Calculated properties

r2SCAN+rVV10 predicts that trigonal TaSeS (P-3m1, No. 164) has a bulk modulus of 49 GPa.

DFT-r2SCAN predicts that BaPd2GeAs (I4/mmm) has a plasma frequency of 4.47 eV, a rms Fermi velocity of 6.53 ×10⁵ m/s, a resistivity times mean free path of 16.7 ×10⁻¹⁶ Ω m², a lowest plasma frequency of 2.51 eV, a highest plasma frequency of 5.18 eV and a resistivity times mean free path along best axis of 12.7 ×10⁻¹⁶ Ω m².

r2SCAN+rVV10 gives LaY2Sb3 (Immm) a plasma frequency of 1.78 eV, a rms Fermi velocity of 6.04 ×10⁵ m/s, a resistivity times mean free path of 95.6 ×10⁻¹⁶ Ω m², a lowest plasma frequency of 1.77 eV, a highest plasma frequency of 1.80 eV and a resistivity times mean free path along best axis of 93.3 ×10⁻¹⁶ Ω m².

r2SCAN+rVV10 with dielectric-dependent hybrid r2SCAN band edges gives the CuAlTe2 (001)/MgGeAs2 (001) heterojunction, lattice match 2 (remark: not checked against measurements) a valence offset (film less substrate) of 0.50 eV and a conduction offset (film less substrate) of 1.05 eV.